Simulation summary

Cs2Li2TiO4 (Ibam) was studied in r2SCAN meta-GGA, where its computed E_g^dir equals 4.81 eV.